Simulation summary

## Cs6Br5Cl (C2/m, #12)
r2SCAN+rVV10 results
nearest neighbours (Cs–Cl): 3.51 Å
nearest neighbours (Cs–Br): 3.58 Å

## TeSe4 (Cc, #9)
r2SCAN+rVV10 results
nearest neighbours (Se–Se): 2.30 Å
nearest neighbours (Te–Se): 2.58 Å

## CuAs10 (P-1, #2)
r2SCAN+rVV10 results
nearest neighbours (Cu–As): 2.36 Å
nearest neighbours (As–As): 2.40 Å

## RbBiO3 (R-3, #148)
r2SCAN results
nearest neighbours (Bi–O): 2.12 Å
nearest neighbours (Rb–O): 2.75 Å

## MnFeGa2 (Pmmm, #47)
r2SCAN results
nearest neighbours (Fe–Ga): 2.65 Å
nearest neighbours (Mn–Ga): 2.67 Å

## Cs2LiCr(CN)6 (P21/c, #14)
r2SCAN results
nearest neighbours (C–N): 1.16 Å
nearest neighbours (Cr–C): 2.04 Å
nearest neighbours (Li–N): 2.21 Å
nearest neighbours (Cs–N): 3.39 Å

## YPtAu (I4mm, #107)
r2SCAN results
nearest neighbours (Y–Au): 2.93 Å
nearest neighbours (Pt–Au): 2.94 Å

## A-site-ordered perovskite BiCu3Mn4O12
r2SCAN+U results
nearest neighbours (Mn–O): 1.93 Å
nearest neighbours (Cu–O): 1.95 Å
nearest neighbours (Bi–O): 2.57 Å

## La2Cu3Ge5 (Ibam, #72)
r2SCAN results
nearest neighbours (Cu–Ge): 2.40 Å
nearest neighbours (La–Ge): 3.13 Å

## CaB6O10 (P21/c)
r2SCAN results
nearest neighbours (B–O): 1.35 Å
nearest neighbours (Ca–O): 2.30 Å

## MgMnRh2 (Fm-3m)
r2SCAN results
nearest neighbours (Mg–Rh): 2.64 Å
nearest neighbours (Mn–Rh): 2.64 Å

## NaIrCdH6 (F-43m)
r2SCAN results
nearest neighbours (Ir–H): 1.66 Å
nearest neighbours (Cd–H): 2.46 Å
nearest neighbours (Na–H): 2.46 Å

## Cs2HgOsF6 (C2/m, #12)
r2SCAN results
nearest neighbours (Os–F): 1.92 Å
nearest neighbours (Cs–F): 2.98 Å
nearest neighbours (Hg–F): 3.13 Å

## LaBiOSe2 (P4/nmm, #129)
r2SCAN+rVV10 results
nearest neighbours (La–O): 2.39 Å
nearest neighbours (Bi–Se): 2.63 Å

## Ti2Ir5ZnB2 (P4/mbm, #127)
r2SCAN results
nearest neighbours (Ir–B): 2.15 Å
nearest neighbours (Ir–Zn): 2.57 Å
nearest neighbours (Ti–B): 2.58 Å

## Co5RhTe12 (C2/m, #12)
r2SCAN+rVV10 results
nearest neighbours (Co–Te): 2.53 Å
nearest neighbours (Rh–Te): 2.63 Å

## GeTe (Cmcm)
r2SCAN+rVV10 results
nearest neighbours (Ge–Te): 2.70 Å

## IrZn2Al (I4/mmm, #139)
r2SCAN results
nearest neighbours (Ir–Al): 2.60 Å
nearest neighbours (Zn–Zn): 2.60 Å

## RbU3O9 (Cmmm)
r2SCAN+U results
nearest neighbours (U–O): 2.03 Å
nearest neighbours (Rb–O): 3.54 Å

## K2Ti(OH)6 (R-3)
r2SCAN+rVV10 results
nearest neighbours (O–H): 0.96 Å
nearest neighbours (Ti–O): 1.98 Å
nearest neighbours (K–O): 2.68 Å

## Ag8InAl2 (P-1, #2)
r2SCAN results
nearest neighbours (Ag–Al): 2.57 Å
nearest neighbours (Ag–In): 2.73 Å
nearest neighbours (Ag–Ag): 2.79 Å

## C2H3O3PPb (R-3, #148)
r2SCAN+rVV10 results
nearest neighbours (H–C): 1.08 Å
nearest neighbours (P–O): 1.53 Å
nearest neighbours (Pb–O): 2.27 Å

## TlCu2PdCl8 (P-1, #2)
r2SCAN+rVV10 results
nearest neighbours (Cu–Cl): 2.20 Å
nearest neighbours (Pd–Cl): 2.32 Å
nearest neighbours (Tl–Cl): 2.61 Å

## TiSb3(PO4)6 (R3)
r2SCAN+U results
nearest neighbours (P–O): 1.51 Å
nearest neighbours (Ti–O): 1.93 Å
nearest neighbours (Sb–O): 1.94 Å